Simulation summary

Within r²SCAN, BaSrInGa (Amm2) is found to have a Ba-5d N(EF) per eV per Ba atom of 0.55, a Sr-4d N(EF) per eV per Sr atom of 0.47, an In-5s N(EF) per eV per In atom of 0.018, an In-5p N(EF) per eV per In atom of 0.76, a Ga-4s N(EF) per eV per Ga atom of 0.022 and a Ga-4p N(EF) per eV per Ga atom of 0.82.

Within r²SCAN, the Eu-Al-Sn compound EuAlSn (P6₃/mmc) is found to have a Eu-5d N(EF) per eV per Eu atom of 0.23, a Eu-4f N(EF) per eV per Eu atom of 0.19, an Al-3p N(EF) per eV per Al atom of 0.076, a Sn-5s N(EF) per eV per Sn atom of 0.009 and a Sn-5p N(EF) per eV per Sn atom of 0.068.

the Sc-Ru-Al compound Sc₆RuAl₃ (P2₁/m) was studied in r²SCAN, where its Sc-3d N(EF) per eV per Sc atom equals 0.70, its Ru-4d N(EF) per eV per Ru atom equals 0.15 and its Al-3p N(EF) per eV per Al atom equals 0.23.

Within r2SCAN+rVV10, the Sr-In-Bi compound Sr₂InBi₄ (P-4m2) is found to have a Sr-4d N(EF) per eV per Sr atom of 0.39, an In-5s N(EF) per eV per In atom of 0.007, an In-5p N(EF) per eV per In atom of 0.061, a Bi-6s N(EF) per eV per Bi atom of 0.017 and a Bi-6p N(EF) per eV per Bi atom of 0.84.

Within r²SCAN, the Y-Zn-Al compound YZn₃Al (I4mm) is found to have an Y-4d N(EF) per eV per Y atom of 0.80, a Zn-3d N(EF) per eV per Zn atom of 0.010 and an Al-3p N(EF) per eV per Al atom of 0.28.

Mg₂Pt₅Si₃ (magnesium platinum silicide) (Cmc2₁) was studied in r²SCAN, where its Pt-5d N(EF) per eV per Pt atom equals 0.18 and its Si-3p N(EF) per eV per Si atom equals 0.31.

Within r²SCAN, the Mo-Ni-Rh compound MoNiRh (Imm2) is found to have a Mo-4d N(EF) per eV per Mo atom of 0.75, a Ni-3d N(EF) per eV per Ni atom of 0.69 and a Rh-4d N(EF) per eV per Rh atom of 0.47.

Within r²SCAN, the Fe-Rh-Pt compound FeRhPt₂ (P4/mmm) is found to have a Fe-3d N(EF) per eV per Fe atom of 0.56, a Rh-4d N(EF) per eV per Rh atom of 1.04 and a Pt-5d N(EF) per eV per Pt atom of 0.38.

TaAlB (tantalum aluminum boride) (Cmcm) was studied in r²SCAN, where its Ta-5d N(EF) per eV per Ta atom equals 0.68, its Al-3p N(EF) per eV per Al atom equals 0.15 and its B-2p N(EF) per eV per B atom equals 0.074.

Within r²SCAN, the Cr-Ru-Rh compound Cr₅RuRh₆ (Immm) is found to have a Cr-3d N(EF) per eV per Cr atom of 0.85, a Ru-4d N(EF) per eV per Ru atom of 0.73 and a Rh-4d N(EF) per eV per Rh atom of 0.67.

Sc₂Co₅SiB₂ (P4/mbm) was studied in r²SCAN, where its Sc-3d N(EF) per eV per Sc atom equals 0.14, its Co-3d N(EF) per eV per Co atom equals 0.32, its Si-3p N(EF) per eV per Si atom equals 0.12 and its B-2p N(EF) per eV per B atom equals 0.085.

Within r²SCAN, the Nd-Mn-Sn compound NdMn₆Sn₆ (Immm) is found to have a Nd-5d N(EF) per eV per Nd atom of 0.69, a Mn-3d N(EF) per eV per Mn atom of 0.76, a Sn-5s N(EF) per eV per Sn atom of 0.043 and a Sn-5p N(EF) per eV per Sn atom of 0.26.

Within r²SCAN, Sr₂Pd₃GaGe₄ (strontium palladium gallium germanide) (P-4m2) is found to have a Sr-4d N(EF) per eV per Sr atom of 0.35, a Pd-4d N(EF) per eV per Pd atom of 0.27, a Ga-4s N(EF) per eV per Ga atom of 0.052, a Ga-4p N(EF) per eV per Ga atom of 0.16, a Ge-4s N(EF) per eV per Ge atom of 0.062 and a Ge-4p N(EF) per eV per Ge atom of 0.47.

the Mg-Rh-Zn compound Mg₂Rh₂Zn₃ (C2/m) was studied in r²SCAN, where its Rh-4d N(EF) per eV per Rh atom equals 0.31 and its Zn-3d N(EF) per eV per Zn atom equals 0.007.

ZrPtGe (zirconium platinum germanide) (Pnma) was studied in r²SCAN, where its Zr-4d N(EF) per eV per Zr atom equals 0.13, its Pt-5d N(EF) per eV per Pt atom equals 0.040, its Ge-4s N(EF) per eV per Ge atom equals 0.001 and its Ge-4p N(EF) per eV per Ge atom equals 0.022.

the Mg-Ga-Sn compound Mg₈Ga₂Sn (C2/m) was studied in r²SCAN, where its Ga-4s N(EF) per eV per Ga atom equals 0.037, its Ga-4p N(EF) per eV per Ga atom equals 0.26, its Sn-5s N(EF) per eV per Sn atom equals 0.027 and its Sn-5p N(EF) per eV per Sn atom equals 0.18.